First-principles data

rhombohedral rubidium arsenide Rb₃As₇ (space group R3m); HSEsol; unit cell volume (hexagonal axes) 1095 Å³; number of atoms in the cell 30; volume per atom 36.50 Å³
Mg4HgO5 (space group I4/m); r2SCAN meta-GGA; unit cell volume 209.6 Å³; number of atoms in the cell 20
half-Heusler LaPdBi; r2SCAN meta-GGA; unit cell volume (12 atoms) 331.9 Å³
trigonal calcium lead magnesium chloride CaPbMgCl₆ (space group P-31c); r²SCAN+rVV10; unit cell volume 479.9 Å³; number of atoms in the cell 18
monoclinic scandium rhenium silicide Sc₂ReSi₂ (space group C2/m); r2SCAN meta-GGA; unit cell volume (20 atoms) 351.6 Å³
monoclinic yttrium scandium nitride YSc₄N₅ (space group C2/m); GGA-PBE; unit cell volume 243.9 Å³; number of formula units Z 2
rhombohedral Ba₂LaSbO₆ (space group R-3); PET-OMat-S (machine-learned potential); unit cell volume (hexagonal axes, Z = 3) 498.1 Å³
orthorhombic ordered CdS₀.₇₅Te₀.₂₅ (space group Amm2); GGA-PBEsol; unit cell volume (16 atoms) 430.2 Å³
hexagonal elpasolite Cs₂NaCrF₆; GGA-PBE; unit cell volume (hexagonal axes, 60 atoms) 1078 Å³; volume per atom 17.96 Å³
hexagonal intermetallic Mn₃Sn (space group P6₃/mmc); OFR2; unit cell volume (8 atoms) 107.8 Å³; volume per atom 13.47 Å³
monoclinic ordered GaAl₀.₅In₀.₅NAs (space group Pm); PET-OMAD-S (machine-learned potential); unit cell volume 136.7 Å³; number of atoms in the cell 8
monoclinic lithium chromium iodide Li₂CrI₆ (space group C2/m); r²SCAN+rVV10; unit cell volume (Z = 2) 562.5 Å³; volume per atom 31.25 Å³